interface between Ta2Si and Si(111), with segregated Be
functional: r2SCAN with HSE06 band edges
remark: this method failed its lab check
electron Schottky barrier: 0.48 eV
hole Schottky barrier: 0.64 eV

CsAsOF4 [No. 14]
functional: r²SCAN
computed smallest direct gap: 5.17 eV